First-principles data

We ran DFT-r2SCAN on Hf3Zr3PtBi2 intermetallic (No. 189) (remark: metallic, and in good metals electrons carry most of the heat) and found that its K/G is 1.92, its longitudinal wave velocity is 4.19 km s⁻¹, its transverse sound velocity is 2.32 km s⁻¹, its mean sound speed is 2.59 km s⁻¹, its Debye temperature is 274 K and its minimum lattice thermal conductivity κ_min is 0.62 W m-1 K-1.

We ran DFT-r2SCAN on Yb2Ba3O5Te (No. 123) and found that its K/G is 2.03, its longitudinal wave velocity is 4.13 km s⁻¹, its transverse sound velocity is 2.25 km s⁻¹, its mean sound speed is 2.51 km s⁻¹, its Debye temperature is 273 K and its minimum lattice thermal conductivity κ_min is 0.64 W m-1 K-1.

We ran r2SCAN+rVV10 on copper titanium tin sulfide (CuTiSn2S5) (No. 36) (remark: metallic, and in good metals electrons carry most of the heat) and found that its K/G is 1.63, its longitudinal wave velocity is 3.64 km s⁻¹, its transverse sound velocity is 2.12 km s⁻¹, its mean sound speed is 2.35 km s⁻¹, its Debye temperature is 257 K and its minimum lattice thermal conductivity κ_min is 0.59 W m-1 K-1.

When scandium nickel silicide (Sc6Ni16Si7) (No. 225) is calculated with DFT-r2SCAN (remark: metallic, and in good metals electrons carry most of the heat), the K/G is 1.91, the longitudinal wave velocity is 6.84 km s⁻¹, the transverse sound velocity is 3.80 km s⁻¹, the mean sound speed is 4.23 km s⁻¹, the Debye temperature is 541 K and the minimum lattice thermal conductivity κ_min is 1.5 W m-1 K-1.

When V6Cr5Mn (Immm) is calculated with DFT-r2SCAN (remark: metallic, and in good metals electrons carry most of the heat), the K/G is 2.07, the longitudinal wave velocity is 5.64 km s⁻¹, the transverse sound velocity is 3.06 km s⁻¹, the mean sound speed is 3.42 km s⁻¹, the Debye temperature is 436 K and the minimum lattice thermal conductivity κ_min is 1.2 W m-1 K-1.

We ran DFT-r2SCAN on Y2Au3Zn4Al intermetallic (No. 115) (remark: metallic, and in good metals electrons carry most of the heat) and found that its K/G is 4.55, its longitudinal wave velocity is 3.75 km s⁻¹, its transverse sound velocity is 1.55 km s⁻¹, its mean sound speed is 1.75 km s⁻¹, its Debye temperature is 196 K and its minimum lattice thermal conductivity κ_min is 0.54 W m-1 K-1.

When La6O5N (No. 12) is calculated with DFT-r2SCAN (remark: metallic, and in good metals electrons carry most of the heat), the K/G is 2.00, the longitudinal wave velocity is 5.46 km s⁻¹, the transverse sound velocity is 2.99 km s⁻¹, the mean sound speed is 3.33 km s⁻¹, the Debye temperature is 384 K and the minimum lattice thermal conductivity κ_min is 0.95 W m-1 K-1.

When TlSb4F13 (No. 82) is calculated with DFT-r2SCAN, the K/G is 2.38, the longitudinal wave velocity is 2.57 km s⁻¹, the transverse sound velocity is 1.34 km s⁻¹, the mean sound speed is 1.49 km s⁻¹, the Debye temperature is 174 K and the minimum lattice thermal conductivity κ_min is 0.45 W m-1 K-1.

We ran r2SCAN+rVV10 on RuK2ONBr5 (No. 62) and found that its K/G is 2.34, its longitudinal wave velocity is 2.72 km s⁻¹, its transverse sound velocity is 1.42 km s⁻¹, its mean sound speed is 1.58 km s⁻¹, its Debye temperature is 158 K and its minimum lattice thermal conductivity κ_min is 0.35 W m-1 K-1.

We ran r2SCAN+U on Mn3Ti3Sn2O16 (Cm) and found that its K/G is 2.09, its longitudinal wave velocity is 6.83 km s⁻¹, its transverse sound velocity is 3.69 km s⁻¹, its mean sound speed is 4.12 km s⁻¹, its Debye temperature is 544 K and its minimum lattice thermal conductivity κ_min is 1.6 W m-1 K-1.

When Sc4AsS2 (Cmcm) is calculated with DFT-r2SCAN (remark: metallic, and in good metals electrons carry most of the heat), the K/G is 1.94, the longitudinal wave velocity is 6.47 km s⁻¹, the transverse sound velocity is 3.57 km s⁻¹, the mean sound speed is 3.98 km s⁻¹, the Debye temperature is 443 K and the minimum lattice thermal conductivity κ_min is 1.1 W m-1 K-1.

When Y6PN2S3 (No. 12) is calculated with DFT-r2SCAN (remark: metallic, and in good metals electrons carry most of the heat), the K/G is 1.46, the longitudinal wave velocity is 6.49 km s⁻¹, the transverse sound velocity is 3.89 km s⁻¹, the mean sound speed is 4.30 km s⁻¹, the Debye temperature is 478 K and the minimum lattice thermal conductivity κ_min is 1.1 W m-1 K-1.